W2P3 (P-6m2); DFT (PBEsol); bulk modulus B0: 193 GPa
BeZnTeSe (Cc); DFT (PBEsol); bulk modulus B0: 63 GPa
Gd3MgO (Pm-3m); r2SCAN meta-GGA; bulk modulus B0: 67 GPa
MgMn2Zn (F-43m); r2SCAN meta-GGA; bulk modulus B0: 68 GPa
Lu2Ir3Si5 (Ibam); r2SCAN meta-GGA; bulk modulus B0: 181 GPa
ZrMnC (P-62m); r2SCAN meta-GGA; bulk modulus B0: 182 GPa
YCl3·6H2O (P2/c); r²SCAN+rVV10; bulk modulus B0: 28 GPa
TiAg2Al9 (P4/mmm); DFT (PBEsol); bulk modulus B0: 98 GPa